When CdI2-type silicon disulfide is calculated with r²SCAN+D3(BJ), the unit cell volume is 54.14 Å³ and the number of atoms in the cell is 3. We ran HSE06 on Ni4W (space group I4/m) and found that its conventional cell volume (Z = 2) is 113.0 Å³. When Y4B (space group Cmmm) is calculated with r2SCAN, the volume of the unit cell is 297.1 Å³ and the number of formula units Z is 2. We ran r2SCAN on AlAsS4 (space group I-4) and found that its volume of the conventional unit cell (12 atoms) is 291.0 Å³. We ran PET-MAD-S 1.6 (machine-learned potential) on Pb5HgSe6 (space group C2/m) and found that its volume of the unit cell is 688.4 Å³ and its number of atoms in the cell is 24. When ScB3O6 (space group C2) is calculated with r2SCAN, the unit cell volume is 229.6 Å³ and the number of formula units Z is 2. We ran rev-vdW-DF2 on PtSSe (space group P21/m) and found that its cell volume (6 atoms) is 116.8 Å³. We ran r2SCAN on GaMn2C (space group R-3m) and found that its conventional cell volume (hexagonal axes) is 135.7 Å³ and its number of formula units Z is 3. We ran PBEsol on Ga2CuHf (space group P4/mmm) and found that its conventional cell volume is 61.48 Å³ and its number of formula units Z is 1. When Fe4TiLaSi4 (space group C2/m) is calculated with PBE, the conventional cell volume is 292.2 Å³ and the number of formula units Z is 2. We ran HSE06 on CoZn (space group Pm-3m) (remark: doubtful) and found that its cell volume V is 27.52 Å³ and its number of formula units Z is 1. We ran r2SCAN on MgSr5P2F (space group I4/mcm) and found that its cell volume (Z = 4) is 1102 Å³ and its volume per atom is 30.60 Å³.